compound; symmetry; functional; remark; result
hexagonal LiO; P63/mmc, No. 194; SevenNet-l3i5 (machine-learned potential); -; "volume of the unit cell 67.54 Å³; number of atoms in the cell 8"
SeAt; P-1, No. 2; HSE06+D3(BJ); -; "volume of the unit cell 154.7 Å³; number of atoms in the cell 4"
NiZrP2; P4/nmm, No. 129; SevenNet-l3i5 (machine-learned potential); -; volume of the unit cell (Z = 2) 117.8 Å³
Hf2ZrSiO8; Pm, No. 6; SevenNet-l3i5 (machine-learned potential); -; "volume of the unit cell 137.9 Å³; number of formula units Z 1"
La5RuPb3; P63/mcm; r2SCAN; -; "volume of the unit cell (18 atoms) 586.1 Å³; volume per atom 32.56 Å³"
ReB4; P63/mmc, No. 194; r2SCAN; -; "volume of the unit cell 80.10 Å³; number of formula units Z 2; volume per atom 8.010 Å³"
La4Ni3Ru; Pmm2, No. 25; r2SCAN; -; "volume of the unit cell (8 atoms) 182.6 Å³; volume per atom 22.83 Å³"
Fe7Mo; Im-3m, No. 229; PBEsol; doubtful; volume of the unit cell (Z = 2) 182.6 Å³
L12 Pd3Cu; -; r2SCAN+rVV10; -; volume of the unit cell (4 atoms) 55.70 Å³
NaBrF2; P63/mmc, No. 194; r2SCAN+D3(BJ); -; volume of the unit cell (Z = 2) 141.8 Å³
Ir3Rh; I4/mmm, No. 139; r2SCAN; -; "volume of the unit cell 225.1 Å³; number of formula units Z 4"
AgIn2AsS2; I-4m2; r2SCAN+rVV10; -; volume of the unit cell (12 atoms) 306.2 Å³
TiV5Sb2; P-4m2, No. 115; HSEsol; -; volume of the unit cell (8 atoms) 116.8 Å³
Al4As3Sb; R3m, No. 160; LDA; -; "volume of the unit cell (hexagonal axes) 570.7 Å³; number of formula units Z 3"
In5NAs3Sb; R3m, No. 160; r2SCAN; -; "volume of the unit cell (hexagonal axes, 30 atoms) 809.2 Å³; volume per atom 26.97 Å³"
K4Cu3Ag; Pmm2, No. 25; PET-OMAD-S (machine-learned potential); -; volume of the unit cell (Z = 1) 253.0 Å³